Computed values

PtSnS$_{4}$ (space group P2/m) by DFT (r2SCAN) => compression modulus 93 GPa
Sn$_{6}$Tl$_{6}$MgRb$_{6}$ (space group R$\bar{3}$) by DFT (r2SCAN) => compression modulus 15 GPa
Y$_{3}$Ge$_{7}$ (space group Cmmm) by DFT (r2SCAN) => compression modulus 79 GPa
CoMnCr4S8 (space group F-43m) by DFT (r2SCAN) => compression modulus 91 GPa
Fe2CrVO6 (space group R3) by r2SCAN+U => compression modulus 220 GPa
Al$_{3}$Ga$_{2}$P$_{4}$As (space group Imm2) by PET-OMat-S+D3(BJ) (machine-learned potential) => compression modulus 82 GPa
Al$_{3}$Ga$_{3}$ScN$_{7}$ (space group Cm) by MACE-MPA-0 (machine-learned potential) => compression modulus 164 GPa
Ge$_{5}$Te$_{6}$ (space group C2/m) by r2SCAN+rVV10 => compression modulus 44 GPa
Sr$_{4}$BaO$_{5}$ (space group R$\bar{3}$m) by r2SCAN+rVV10 => compression modulus 92 GPa
Ba3Sb2O6 (space group P-1) by DFT (r2SCAN) => compression modulus 45 GPa
Tm2Co3Ga9 (space group Cmcm) by DFT (r2SCAN) => compression modulus 126 GPa
MnSiN$_{2}$ (manganese silicon nitride) (space group Pna2$_{1}$) by DFT (r2SCAN) => compression modulus 193 GPa
GaCu$_{6}$O$_{8}$ (space group Fm$\bar{3}$m) by DFT (r2SCAN) => compression modulus 156 GPa
LiSO$_{3}$F (lithium fluorosulfonate) (space group C2/m) by r2SCAN+rVV10 => compression modulus 19 GPa
Al$_{5}$N$_{2}$P$_{2}$As (space group Imm2) by DFT (PBEsol) => compression modulus 114 GPa
BaSnS2 (space group Pm) by r2SCAN+rVV10 => compression modulus 43 GPa
SnInPd$_{6}$ (space group P4/mmm) by DFT (r2SCAN) => compression modulus 164 GPa
MnZnLi$_{2}$F$_{6}$ (space group R3) by DFT (r2SCAN) => compression modulus 72 GPa
MgScPS (space group Pnma) by r2SCAN+rVV10 => compression modulus 87 GPa
Rh$_{2}$Sr$_{5}$ (space group C2/c) by DFT (r2SCAN) => compression modulus 27 GPa
Sn$_{3}$PdBa (space group I4mm) by DFT (r2SCAN) => compression modulus 62 GPa
Nb3Cl7 (space group Cmce) by DFT (r2SCAN) => compression modulus 21 GPa
Zr2Pt12CuAg (space group I4/mmm) by EAM (force field) => compression modulus 192 GPa
Au$_{2}$Sc$_{4}$O (space group I4/mmm) by DFT (r2SCAN) => compression modulus 110 GPa
Ruddlesden-Popper barium orthostannate (space group I4/mmm) by DFT (r2SCAN) => compression modulus 110 GPa
Al$_{31}$Ir$_{3}$Os$_{5}$Fe$_{8}$ (space group Pmm2) by DFT (r2SCAN) => compression modulus 177 GPa
Rh$_{15}$Ce$_{2}$Si$_{7}$ (space group Pm$\bar{3}$m) by DFT (r2SCAN) => compression modulus 222 GPa
MnP$_{2}$O$_{7}$ (space group P$\bar{1}$) by r2SCAN+U => compression modulus 82 GPa
Al$_{2}$Y$_{3}$Si$_{2}$ (space group Immm) by DFT (r2SCAN) => compression modulus 83 GPa
NbHfONS$_{2}$ (space group R3m) by r2SCAN+rVV10 => compression modulus 62 GPa
CrHgPb$_{2}$O$_{6}$ (space group P$\bar{1}$) by r2SCAN+rVV10 => compression modulus 34 GPa
PtIrZr$_{2}$ (space group Amm2) by DFT (r2SCAN) => compression modulus 181 GPa